r2SCAN+U run on NiTeO4 (P21/c) finished: lead of the best altermagnetic order over the best other = -4.8 meV per magnetic atom